DFT results

compound  symmetry  functional  result
Ag2TeSe2S  Cc  DFT-r2SCAN  NLO coefficient d_powder 220 pm/V; maximum second-order NLO coefficient d for co-polarized fundamental and SH waves 504 pm/V; nonlinear optical Miller delta δM 0.116 pm/V
O6 Sn1 Ti1 Zr1  P42nm  DFT-r2SCAN  NLO coefficient d_powder 3.06 pm/V; maximum second-order NLO coefficient d for co-polarized fundamental and SH waves 3.64 pm/V; nonlinear optical Miller delta δM 0.045 pm/V
SrLa2F8  Cm  DFT-r2SCAN  NLO coefficient d_powder 0.10 pm/V; maximum second-order NLO coefficient d for co-polarized fundamental and SH waves 0.19 pm/V; nonlinear optical Miller delta δM 0.034 pm/V
Ca1 Cu2 Se4 Si1  I-42m  DFT-r2SCAN  NLO coefficient d_powder 14.9 pm/V; maximum second-order NLO coefficient d for co-polarized fundamental and SH waves 20.4 pm/V; nonlinear optical Miller delta δM 0.069 pm/V
Ga7 Te10  R32  DFT-r2SCAN  NLO coefficient d_powder 22.5 pm/V; maximum second-order NLO coefficient d for co-polarized fundamental and SH waves 32.6 pm/V; nonlinear optical Miller delta δM 0.044 pm/V
Ag2 Ba1 S1 Se3 Si1  Cm  DFT-r2SCAN  NLO coefficient d_powder 7.69 pm/V; maximum second-order NLO coefficient d for co-polarized fundamental and SH waves 13.3 pm/V; nonlinear optical Miller delta δM 0.049 pm/V
NH4In(C2O4)2·2H2O  P6222  r²SCAN+rVV10  NLO coefficient d_powder 0.00 pm/V; maximum second-order NLO coefficient d for co-polarized fundamental and SH waves 0.00 pm/V